Simulation summary

the Wannier-Mott model (on r2SCAN's masses and permittivity) run on ZnMo3S4 (P1) finished: exciton radius in the hydrogenic Wannier-Mott model = 12.8 Å, excitonic binding energy EB from the Mott–Wannier model = 0.043 eV
the Wannier-Mott model (on r2SCAN's masses and permittivity) run on ordered In0.5Al0.5P (Pmc21) finished: exciton radius in the hydrogenic Wannier-Mott model = 25.2 Å, excitonic binding energy EB from the Mott–Wannier model = 0.034 eV
the Wannier-Mott model (on r2SCAN's masses and permittivity) run on roquesite (copper indium sulfide) finished: exciton radius in the hydrogenic Wannier-Mott model = 67.6 Å, excitonic binding energy EB from the Mott–Wannier model = 0.012 eV
the Wannier-Mott model (on r2SCAN's masses and permittivity) run on LiSrSb (Pnma) finished: exciton radius in the hydrogenic Wannier-Mott model = 26.8 Å, excitonic binding energy EB from the Mott–Wannier model = 0.031 eV
the Wannier-Mott model (on r2SCAN's masses and permittivity) run on barium telluride (Cmcm) finished: exciton radius in the hydrogenic Wannier-Mott model = 17.2 Å, excitonic binding energy EB from the Mott–Wannier model = 0.067 eV
the Wannier-Mott model (on r2SCAN's masses and permittivity) run on copper strontium tin selenide (Ama2) finished: exciton radius in the hydrogenic Wannier-Mott model = 37.3 Å, excitonic binding energy EB from the Mott–Wannier model = 0.021 eV
the Wannier-Mott model (on r2SCAN's masses and permittivity) run on Cu3HgTeI3 (C2221) finished: exciton radius in the hydrogenic Wannier-Mott model = 31.0 Å, excitonic binding energy EB from the Mott–Wannier model = 0.032 eV
the Wannier-Mott model (on r2SCAN's masses and permittivity) run on 2H-molybdenum diselenide (P63/mmc) finished: exciton radius in the hydrogenic Wannier-Mott model = 14.0 Å, excitonic binding energy EB from the Mott–Wannier model = 0.043 eV